Calculated properties

| Crystal | Symmetry | Method | Result |
|---|---|---|---|
| WRuSi | No. 189 | PET-OMat-S (machine-learned potential) | unit-cell volume 127.4 Å³; number of formula units Z 3 |
| FrBiBr6 | No. 148 | DFT-r2SCAN | volume of the conventional unit cell (hexagonal axes) 900.7 Å³; number of atoms in the cell 24 |
| AgSeO3 | No. 12 | rev-vdW-DF2 | cell volume V (20 atoms) 320.3 Å³ |
| K2Na2CaP14 | No. 148 | DFT-HSE06 | unit cell volume (hexagonal axes) 1667 Å³; number of atoms in the cell 57 |
| Tm(HCO2)3 (thulium formate) | No. 160 | r2SCAN+rVV10 | cell volume V (hexagonal axes, 39 atoms) 351.0 Å³ |
| Ba2PtH4 | No. 139 | BEEF-vdW | cell volume (Z = 2) 254.2 Å³ |
| S (sulfur) | No. 221 | DFT (LDA) | conventional cell volume 16.24 Å³; number of atoms in the cell 1 |
| Nb5Cr | No. 123 | MACE-MPA-0 (machine-learned potential) | volume of the conventional unit cell (6 atoms) 102.7 Å³ |